First-principles data

barium cobalt sulfide BaCo2S3 (space group Cmcm, no. 63) by HSE06 → calculated band gap 2.06 eV